Computed values

When Rb4TeSe (P4/mmm) is calculated with PBEsol, the cell volume V is 275.6 Å³ and the number of atoms in the cell is 6.

We ran PET-MAD-S 1.6 (machine-learned potential) on Mg2Pd3Sb (P-3m1, #164) and found that its conventional cell volume is 99.73 Å³ and its number of atoms in the cell is 6.

We ran r2SCAN+rVV10 on Cu4SiS4 (P-43m, #215) and found that its cell volume V is 144.4 Å³ and its number of formula units Z is 1.

When pyrochlore La2Ti2O7 is calculated with MACE-MPA-0 (machine-learned potential), the unit cell volume is 1152 Å³ and the number of atoms in the cell is 88.

We ran r2SCAN on K2HfRuO6 (Fm-3m, #225) and found that its unit cell volume (40 atoms) is 507.4 Å³ and its volume per atom is 12.69 Å³.

When KAuPSe2S (C2/m, #12) is calculated with r2SCAN+rVV10, the unit-cell volume (24 atoms) is 621.1 Å³.

We ran optPBE-vdW on GeSb4Se7 (P-3m1, #164) and found that its cell volume V is 331.9 Å³ and its number of formula units Z is 1.

When Ru3ZnSi2 (P4/mmm, #123) is calculated with PET-OMat-S (machine-learned potential), the volume of the conventional unit cell (Z = 1) is 78.20 Å³.

We ran r2SCAN on GdPd2In3 (P6/mmm, #191) and found that its cell volume V is 128.5 Å³ and its number of atoms in the cell is 6.

When V2Co3Ni (C2, #5) is calculated with SOGGA11, the volume of the unit cell is 144.1 Å³ and the number of atoms in the cell is 12.

We ran PBEsol on TiFeGa (I4mm, #107) and found that its unit-cell volume is 79.46 Å³ and its number of formula units Z is 2.

When Pd5CdP (P4/mmm, #123) is calculated with r2SCAN+rVV10+SOC, the volume of the unit cell is 106.9 Å³ and the number of formula units Z is 1.

We ran PBEsol on Sr2LaNbO6 (Pmm2, #25) and found that its cell volume (Z = 1) is 171.1 Å³ and its volume per atom is 17.11 Å³.

When Sm3BiO3 (C2/m, #12) is calculated with r2SCAN, the unit cell volume is 568.1 Å³ and the number of atoms in the cell is 28.

We ran PET-OMAD-S (machine-learned potential) on TiIrCu (Cmcm, #63) and found that its cell volume V (12 atoms) is 164.4 Å³.

We ran LDA on Sc3InN4 (R-3m) and found that its conventional cell volume (hexagonal axes) is 271.2 Å³ and its number of atoms in the cell is 24.